{"formula": "Fm-3m platinum(111) on Fddd titanium disilicide (111), fit 3", "xc": "r2SCAN+rVV10", "work of separation W_sep [J/m2]": 4.14, "shortest interfacial contact distance [Å]": 2.23, "ΔΦ (Pt relative to TiSi2) [eV]": 1.31}
{"formula": "PdInSb", "sg": "F-43m, #216", "xc": "r2SCAN", "Fermi-level DOS projected onto Pd 4d orbitals (per eV per Pd atom)": 0.21, "Fermi-level DOS projected onto In 5s orbitals (per eV per In atom)": 0.16, "Fermi-level DOS projected onto In 5p orbitals (per eV per In atom)": 0.15, "Fermi-level DOS projected onto Sb 5s orbitals (per eV per Sb atom)": 0.058, "Fermi-level DOS projected onto Sb 5p orbitals (per eV per Sb atom)": 0.34}
{"formula": "Eu2AmTaO6", "sg": "P21/c", "xc": "r2SCAN", "average volume of europium atoms by Bader partitioning [Å3]": 17.4, "average volume of americium atoms by Bader partitioning [Å3]": 18.1, "average volume of tantalum atoms by Bader partitioning [Å3]": 9.1, "average volume of oxygen atoms by Bader partitioning [Å3]": 13.8}
{"formula": "Ba3Sc4O9", "sg": "R-3m", "case": "neutral O vacancy, site 18h at 0.16 0.84 0.78, O-rich", "xc": "r2SCAN", "ΔEf without atomic relaxation [eV]": 6.75, "variation of the total magnetic moment [μ_B]": 0.0}
{"formula": "ε-silver vanadium oxide", "xc": "r2SCAN", "vibrational Helmholtz free energy at 50 K [meV per atom]": 68, "vibrational Helmholtz free energy at 100 K [meV per atom]": 66, "vibrational Helmholtz free energy at 200 K [meV per atom]": 55, "vibrational Helmholtz free energy at 298 K [meV per atom]": 37, "vibrational Helmholtz free energy at 600 K [meV per atom]": -56, "vibrational Helmholtz free energy at 1000 K [meV per atom]": -233}
{"formula": "amorphous Ge30In18Te52", "xc": "r2SCAN+rVV10", "remark": "a learned potential made the glass; this method failed its lab check; its conductivities tend to be low", "100 K thermal conductivity by the Allen-Feldman (AF) method [W/(m K)]": 0.147, "150 K thermal conductivity by the Allen-Feldman (AF) method [W/(m K)]": 0.153, "200 K thermal conductivity by the Allen-Feldman (AF) method [W/(m K)]": 0.156, "250 K thermal conductivity by the Allen-Feldman (AF) method [W/(m K)]": 0.157, "400 K thermal conductivity by the Allen-Feldman (AF) method [W/(m K)]": 0.158, "500 K thermal conductivity by the Allen-Feldman (AF) method [W/(m K)]": 0.159}
{"formula": "ScPt3 contact on AlGaAs2(001)", "xc": "r2SCAN with HSE06 band edges", "remark": "this method failed its lab check", "ΦBn [eV]": 0.47, "ΦBp [eV]": 1.27}
{"formula": "Co2PtNi", "sg": "I4/mmm, #139", "case": "under biaxial strain of -3% in the (100) plane, other dimensions fixed", "xc": "LDA (VWN)", "calculated band gap Eg [eV]": 0.0}